Computed values

When the (100) facet of hafnium nickel arsenide (Hf2Ni3As3) [Pnma] (spin-restricted) is calculated with r2SCAN meta-GGA, the surface energy is 1.55 J/m^2.
When the (041) facet of CrB-type HfAl is calculated with r2SCAN meta-GGA, the surface energy is 1.99 J/m^2.
We ran r2SCAN meta-GGA on the (101) facet of barium bismuth cobalt oxide (Ba2BiCoO6) [I4/mmm] (outermost layer half a plane of Bi, subsurface BaO2) and found that its surface energy is 0.82 J/m^2.
When the (10-10) facet of intermetallic HoPdAl [P-62m] is calculated with r2SCAN meta-GGA, the surface energy is 1.49 J/m^2.
When the (001) facet of Bi3Sb5Te2Se7S3 [P2_1/m] is calculated with r²SCAN+rVV10, the surface energy is 0.13 J/m^2.
When the (130) facet of Mg2ZrB4O10 [Pc] is calculated with r2SCAN meta-GGA, the surface energy is 1.33 J/m^2.
When the (100) facet of Mg3S2Se [Immm] (t_film = 5.6 Å) is calculated with MACE-MPA-0 (machine-learned potential), the surface energy is 0.84 J/m^2.
When the (210) facet of intermetallic CaAg5In [Pnma] is calculated with r2SCAN meta-GGA, the surface energy is 0.90 J/m^2.